formula  space group  method  result
Ac4Se3SCl4  P-43m  r2SCAN  unit cell volume 371.8 Å³; number of formula units Z 1
Pt$_{3}$S$_{2}$Se$_{4}$  P$\bar{3}$m1  PBE+D3(BJ)  volume of the unit cell 170.4 Å³; number of atoms in the cell 9
Nb$_{4}$Ga$_{2}$GeC  P$\bar{3}$m1  PBEsol  unit cell volume 123.9 Å³; number of atoms in the cell 8; volume per atom 15.49 Å³
CrPd$_{5}$Se  P4/mmm  r2SCAN  unit-cell volume (7 atoms) 111.4 Å³
YCoGa$_{5}$  P4/mmm  r2SCAN  cell volume V (7 atoms) 118.5 Å³
Hf3GeO8  Cmmm  r2SCAN  unit cell volume 246.3 Å³; number of formula units Z 2; volume per atom 10.26 Å³
MoCoSi$_{4}$  P4/mmm  PBE  unit-cell volume (Z = 1) 85.45 Å³
TiSnS$_{2}$  R$\bar{3}$m  r2SCAN  volume of the conventional unit cell (hexagonal axes, Z = 3) 255.6 Å³; volume per atom 21.30 Å³
gamma-GaSe  -  r2SCAN+D3(BJ)  unit cell volume (hexagonal axes) 293.8 Å³; number of atoms in the cell 12; volume per atom 24.48 Å³
K$_{4}$GdNp$_{3}$O$_{12}$  C2/m  r2SCAN+U  unit cell volume (Z = 2) 629.2 Å³; volume per atom 15.73 Å³
(XeF2)(N2O4)  P-1  optB86b-vdW  conventional cell volume (9 atoms) 144.6 Å³
Al$_{3}$B$_{3}$Sb$_{4}$As$_{2}$  P3m1  PBEsol  unit cell volume (12 atoms) 257.5 Å³
Lu$_{4}$N$_{3}$  I4/mmm  vdW-DF2  cell volume V 229.6 Å³; number of formula units Z 2
ordered Ge$_{0.5}$Si$_{0.5}$O$_{2}$  C2  rigid-ion Morse (force field)  volume of the unit cell 423.3 Å³; number of atoms in the cell 24
Mn5FeSn2  Amm2  PBEsol  cell volume V (Z = 2) 210.4 Å³
Zr2PtNi  P21/m  PBE  unit-cell volume (8 atoms) 145.4 Å³